r2SCAN run on O4 Rh2 Tl1 (space group P2_1/m, monoclinic) finished: total magnetic moment = 0.00 μB/formula unit
r2SCAN run on U3Pd20Si6 (space group Fm-3m) finished: total magnetic moment per formula unit = 0.00 μB
r2SCAN+rVV10 run on As1 S4 Tl5 (space group Cm, monoclinic) finished: net moment per formula unit = 0.00 μB
r2SCANh run on Cs1 O2 Y1 (space group P6_3/mmc, hexagonal) finished: M_tot per f.u. = 0.00 Bohr magnetons
r2SCAN run on H2 Na2 Pt1 (space group Immm, orthorhombic) finished: total spin moment = 0.00 μB/formula unit
r2SCAN+rVV10 run on cubic antiperovskite Ba3SbN (space group Pm-3m, cubic) finished: magnetic moment = 0.00 μB per formula unit
r2SCAN run on As2 Rb1 Sb1 Zn4 (space group P4mm, tetragonal) finished: net magnetic moment = 0.00 μB per formula unit
r2SCAN run on Co3 Ge1 Si2 (space group P3, trigonal) finished: M_tot per f.u. = 0.00 Bohr magnetons